Li2SrGeO4 in P3121 by r²SCAN → electric field gradient V<sub>zz</sub> at Li -0.141 ×10²¹ V/m², asymmetry parameter of the electric field gradient at Li 0.48, magnitude of C<sub>Q</sub>(Li) 0.136 MHz, highest-frequency Li NQR line 0.071 MHz, electric field gradient V<sub>zz</sub> at Sr 6.23 ×10²¹ V/m², asymmetry parameter of the electric field gradient at Sr 0.96
AuInTe<sub>2</sub> in R-3m, #166 by r²SCAN+rVV10 → bulk modulus K 64 GPa
Sr<sub>4</sub>Ag<sub>2</sub>N in I4/mmm, #139 by r²SCAN → ρ 4.474 g/cm³, average nearest-neighbour interatomic distance 2.784 Å, lattice parameter along the a axis 5.167 Å, lattice constant c 16.13 Å, mean bond length between the Ag site and its 9 nearest neighbours 3.502 Å
YAl<sub>2</sub>Si<sub>2</sub> in P-3m1, #164 by r²SCAN → square root of the per-axis mean-square displacement (MSD) of Y at 0 K 0.040 Å, square root of the per-axis mean-square displacement (MSD) of Al at 0 K 0.054 Å, square root of the per-axis mean-square displacement (MSD) of Si at 0 K 0.050 Å
YSc<sub>6</sub>Hf<sub>2</sub> in P-6m2, #187 by r²SCAN → N(E<sub>F</sub>) with SOC 0.74 per eV per atom, atomization energy per atom with SOC 4.40 eV per atom
RbCa<sub>2</sub>TaO<sub>5</sub> in Immm, #71 by evGW0@r²SCAN → calculated VBM–CBM gap 5.55 eV
aluminium antimonide, -3.6% (001) biaxial strain by PET-MAD-S 1.6 (machine-learned potential) → lowest ω<sub>opt</sub>(Γ) (< 0 if imaginary) 317.6 1/cm, average lattice thermal conductivity at 300 K 45.87 W m⁻¹ K⁻¹, in-plane (⊥ c) lattice thermal conductivity at 300 K 43.27 W m⁻¹ K⁻¹, c-axis component of the lattice thermal conductivity tensor at 300 K 51.07 W m⁻¹ K⁻¹, isotopically pure lattice thermal conductivity κ<sub>pure</sub> at 300 K, averaged over x, y and z 46.88 W m⁻¹ K⁻¹ [experiment: unstrained AlSb (F-43m): thermal conductivity 0.6 W/(cm K) (298 K, lattice part); unstrained AlSb (zincblende, F-43m): thermal conductivity 0.56 W/(cm K) (polycrystal, 300 K, large grain)]
Na<sub>2</sub>ZnPH in P2<sub>1</sub>/m, #11, (100) facet, film thickness 6.0 Å by r²SCAN+rVV10 → calculated direct band gap 1.124 eV
BiB<sub>2</sub>O<sub>4</sub>(OH) in P3<sub>1</sub>, #144 by r²SCAN → m<sub>e</sub>* 1.40 mₑ
cesium metatantalate in Cmmm, #65 by SevenNet-l3i5 (machine-learned potential) → lowest ω<sub>opt</sub>(Γ) (< 0 if imaginary) -202.1 1/cm
Ni5Al in C2/m by r²SCAN → stiffness matrix element C<sub>46</sub> -3.4 GPa
CaAl2N2 in P63/mmc by Meep, on r²SCAN with the gap of HSE06 → polarization extinction ratio (PER) of the wire grid at 193 nm 36.0 dB, WGP transmittance at 193 nm 27 %